{"compound": "Pa6NCl15", "space_group": "Im-3m", "method": "r²SCAN+rVV10", "electron density of states mass [m_e]": 4.4, "effective density of conduction states at 300 K [per cm³]": 2.3e+20, "distance to the next conduction band of its spin [eV]": 0.00, "distance to the conduction bottom of the other spin [eV]": 0.32, "hole mass [m_e]": 7.5, "hole density of states mass [m_e]": 3.3}
{"compound": "SrCa2VCl8 (strontium calcium vanadium chloride)", "space_group": "P2/m, No. 10", "method": "r²SCAN+U+rVV10", "electron density of states mass [m_e]": 9.2, "effective density of conduction states at 300 K [per cm³]": 7e+20, "distance to the next conduction band of its spin [eV]": 0.12, "hole density of states mass [m_e]": 17, "effective density of valence states at 300 K [per cm³]": 1.8e+21, "distance to the next valence band of its spin [eV]": 0.00}
{"compound": "Ba3Cr2PuO9", "space_group": "P-3m1", "method": "r²SCAN+U", "electron density of states mass [m_e]": 8.1, "effective density of conduction states at 300 K [per cm³]": 5.8e+20, "distance to the next conduction band of its spin [eV]": 0.01, "hole mass [m_e]": 4.2, "hole density of states mass [m_e]": 3.6, "effective density of valence states at 300 K [per cm³]": 1.7e+20}
{"compound": "molybdenum trioxide", "space_group": "P6/mmm, No. 191", "method": "DFT (r2SCAN)", "electron density of states mass [m_e]": 0.70, "effective density of conduction states at 300 K [per cm³]": 1.5e+19, "distance to the next conduction band [eV]": 0.06, "hole mass [m_e]": 2.0, "hole density of states mass [m_e]": 6.3, "effective density of valence states at 300 K [per cm³]": 4e+20}
{"compound": "Sr6N3I2Cl", "space_group": "P-3m1", "method": "r²SCAN+rVV10", "electron density of states mass [m_e]": 1.3, "effective density of conduction states at 300 K [per cm³]": 3.6e+19, "distance to the next conduction band [eV]": 0.07, "hole mass [m_e]": 13, "hole density of states mass [m_e]": 24, "effective density of valence states at 300 K [per cm³]": 3e+21}
{"compound": "K2NaGaO3 (potassium sodium gallium oxide)", "space_group": "Cmme, No. 67", "method": "DFT (r2SCAN)", "electron density of states mass [m_e]": 0.39, "effective density of conduction states at 300 K [per cm³]": 6e+18, "distance to the next conduction band [eV]": 2.42, "hole mass [m_e]": 4.7, "hole density of states mass [m_e]": 4.9, "effective density of valence states at 300 K [per cm³]": 2.7e+20}
{"compound": "Rb6Si10O23", "space_group": "Amm2", "method": "DFT (r2SCAN)", "electron density of states mass [m_e]": 0.47, "effective density of conduction states at 300 K [per cm³]": 8.1e+18, "distance to the next conduction band [eV]": 2.16, "hole mass [m_e]": 12, "hole density of states mass [m_e]": 14, "effective density of valence states at 300 K [per cm³]": 1.3e+21}
{"compound": "Sr3In2As4", "space_group": "Pnnm", "method": "r²SCAN+rVV10", "electron density of states mass [m_e]": 0.096, "effective density of conduction states at 300 K [per cm³]": 7.5e+17, "distance to the next conduction band [eV]": 0.32, "hole mass [m_e]": 0.51, "hole density of states mass [m_e]": 0.71, "effective density of valence states at 300 K [per cm³]": 1.5e+19}
{"compound": "ordered Ac2Se0.5S2.5", "space_group": "Immm, No. 71", "method": "r²SCAN+rVV10", "electron density of states mass [m_e]": 1.1, "effective density of conduction states at 300 K [per cm³]": 2.7e+19, "distance to the next conduction band [eV]": 2.04, "hole mass [m_e]": 1.6, "hole density of states mass [m_e]": 4.9, "effective density of valence states at 300 K [per cm³]": 2.7e+20}
{"compound": "CaTi4O9 (calcium titanium oxide)", "space_group": "P4/n, No. 85", "method": "DFT (r2SCAN)", "electron density of states mass [m_e]": 2.8, "effective density of conduction states at 300 K [per cm³]": 1.2e+20, "distance to the next conduction band [eV]": 0.77, "hole mass [m_e]": 4.5, "hole density of states mass [m_e]": 11, "effective density of valence states at 300 K [per cm³]": 8.9e+20}
{"compound": "Cu2MgMn3O8 (copper magnesium manganese oxide)", "space_group": "P4332, No. 212", "method": "r²SCAN+U", "electron density of states mass [m_e]": 2.5, "effective density of conduction states at 300 K [per cm³]": 9.7e+19, "distance to the next conduction band of its spin [eV]": 0.00, "distance to the conduction bottom of the other spin [eV]": 1.32, "hole mass [m_e]": 3.2, "hole density of states mass [m_e]": 3.7}
{"compound": "PbCrO(BO3)", "space_group": "Pnma", "method": "r²SCAN+U", "electron density of states mass [m_e]": 2.7, "effective density of conduction states at 300 K [per cm³]": 1.1e+20, "distance to the next conduction band of its spin [eV]": 0.42, "hole mass [m_e]": 3.0, "hole density of states mass [m_e]": 3.0, "effective density of valence states at 300 K [per cm³]": 1.3e+20}
{"compound": "Sr4BiPO", "space_group": "I4mm, No. 107", "method": "r²SCAN+rVV10", "electron density of states mass [m_e]": 0.35, "effective density of conduction states at 300 K [per cm³]": 5.2e+18, "distance to the next conduction band [eV]": 0.35, "hole mass [m_e]": 0.48, "hole density of states mass [m_e]": 2.2, "effective density of valence states at 300 K [per cm³]": 8.2e+19}
{"compound": "AgRhF6 (silver rhodium fluoride)", "space_group": "P-1, No. 2", "method": "DFT (r2SCAN)", "electron density of states mass [m_e]": 3.5, "effective density of conduction states at 300 K [per cm³]": 1.7e+20, "distance to the next conduction band of its spin [eV]": 0.04, "distance to the conduction bottom of the other spin [eV]": 2.15, "hole mass [m_e]": 2.5, "hole density of states mass [m_e]": 3.5}
{"compound": "FrKAt2", "space_group": "R-3m, No. 166", "method": "r²SCAN+rVV10", "electron density of states mass [m_e]": 0.27, "effective density of conduction states at 300 K [per cm³]": 3.6e+18, "distance to the next conduction band [eV]": 1.91, "hole mass [m_e]": 2.3, "hole density of states mass [m_e]": 3.0, "effective density of valence states at 300 K [per cm³]": 1.3e+20}
{"compound": "beta-stannous fluoride", "space_group": "P212121, No. 19", "method": "DFT (r2SCAN)", "electron density of states mass [m_e]": 1.4, "effective density of conduction states at 300 K [per cm³]": 4.3e+19, "distance to the next conduction band [eV]": 0.00, "hole mass [m_e]": 1.6, "hole density of states mass [m_e]": 1.5, "effective density of valence states at 300 K [per cm³]": 4.7e+19}